DFT results

HSE06 gives Sr₈Fe₈O₂₃ (No. 139) a max. abs. magnetic moment per Fe atom (within atomic spheres) of 3.75 Bohr magnetons and a max. abs. magnetic moment per O atom (within atomic spheres) of 0.13 Bohr magnetons.